First-principles data

r2SCAN predicts that Ga1 Mo1 O6 Sb1 in No. 102 has a Bader partial charge averaged over Ga sites of 2.05 e, a Bader partial charge averaged over Mo sites of 2.38 e, a Bader partial charge averaged over Sb sites of 3.05 e and a Bader partial charge averaged over O sites of -1.25 e.
r2SCAN+rVV10 gives C1 La1 Sc1 in No. 59 a Bader partial charge averaged over La sites of 0.80 e, a Bader partial charge averaged over Sc sites of 1.44 e and a Bader partial charge averaged over C sites of -2.24 e.
r2SCAN+U gives Bi1 Mo1 O4 in No. 63 a Bader partial charge averaged over Bi sites of 2.00 e, a Bader partial charge averaged over Mo sites of 2.68 e and a Bader partial charge averaged over O sites of -1.17 e.
r2SCAN gives Ba2PmSbO6 in Fm-3m a Bader partial charge averaged over Ba sites of 1.59 e, a Bader partial charge averaged over Pm sites of 2.17 e, a Bader partial charge averaged over Sb sites of 3.05 e and a Bader partial charge averaged over O sites of -1.40 e.